DFT results

Sr2Mg6Al3 in P-62m, No. 189 was studied in r2SCAN meta-GGA, where its Bader partial charge averaged over Sr sites equals 1.34 e, its Bader partial charge averaged over Mg sites equals 0.94 e and its Bader partial charge averaged over Al sites equals -2.77 e.